CLiSc [F$\bar{4}$3m], uniaxial strain ε = +1% along [111]; HSE06 hybrid DFT; calculated E$_g$ 1.70 eV
filled skutterudite As$_{12}$Os$_4$Th; GW (G0W0 from r2SCAN); calculated E$_g$ 0.61 eV
NiAl3 [P-1]; BEEF-vdW; calculated E$_g$ 0.00 eV; vs measured: NiAl3 (Pnma): band gap = 0 eV (metallic, no gap)
EuH$_2$IO$_2$ [P2$_1$/m]; r2SCAN+rVV10; calculated E$_g$ 0.00 eV
Mg$_2$NiO$_4$ [P4$_1$22]; r2SCAN meta-GGA; calculated E$_g$ 1.78 eV
scheelite-type calcium wolframate, geometry: r2SCAN; mTASK; calculated E$_g$ 5.36 eV
KIO3 [R3c]; HSE06 hybrid DFT; calculated E$_g$ 4.08 eV; vs measured: KIO3 (P1): optical gap = 4.02 eV (single crystal, 298 K, optical absorption edge)
NRu$_2$Zr [P4/nmm], fixed ZrNb$_2$N cell; HSE12s; calculated E$_g$ 0.00 eV
Cu2PtS4 [Imma]; HSE06 hybrid DFT; calculated E$_g$ 0.00 eV
Hf$_2$O$_{10}$Pb$_3$ [Pbcn]; HSE06 hybrid DFT; calculated E$_g$ 1.80 eV
Ti2WO7 [P21]; r2SCAN+rVV10; calculated E$_g$ 2.64 eV
CoCuGe [P4/nmm]; r2SCAN meta-GGA; calculated E$_g$ 0.00 eV